According to r2SCAN+rVV10, orthorhombic Cs₂MgSn₃Se₈ in P2₁2₁2₁, orthorhombic has a barycentre of the filled part of the Se 4p band referenced to the valence band edge E_v of -1.54 eV.
At the r2SCAN+rVV10 level, defect chalcopyrite ZnAl₂Te₄ shows a barycentre of the filled part of the Te 5p band referenced to the valence band edge E_v of -2.24 eV.